Calculated properties

Formula; Symmetry; Method; Result
Ta2La3N6; I4/mmm, #139; DFT-r2SCAN; "least plasma energy over polarisations 0.37 eV; ratio of the second-greatest to the greatest of the three principal plasma energies 1; share of sunlight that a flat surface absorbs 69 %; transmittance of daylight through a film 200 nm thick 13 %; plasmonic quality −ε1/ε2 at 555 nm 0.00; reflectance at 555 nm 28 %"
LaZrN2; Fd-3m; DFT-r2SCAN; "least plasma energy over polarisations 4.67 eV; ratio of the second-greatest to the greatest of the three principal plasma energies 1; share of sunlight that a flat surface absorbs 42 %; transmittance of daylight through a film 10 nm thick 86 %; plasmonic quality −ε1/ε2 at 633 nm 1.20; reflectance at 633 nm 51 %"